Simulation summary

According to r²SCAN, Pd5BaAs2 in I4/mmm, tetragonal has a cell volume of 299.4 Å³ and a number of formula units Z of 2.
At the r²SCAN level, W2Tl2O7 in P21/c, monoclinic shows a unit cell volume (22 atoms) of 338.8 Å³.
At the HSE12s level, SrAu3 in R-3m shows a cell volume (hexagonal axes, 12 atoms) of 295.5 Å³ and a volume per atom of 24.62 Å³.
At the r2SCAN+rVV10 level, Ga4Li12SO11 in Amm2, orthorhombic shows a unit cell volume (56 atoms) of 594.0 Å³ and a volume per atom of 10.61 Å³.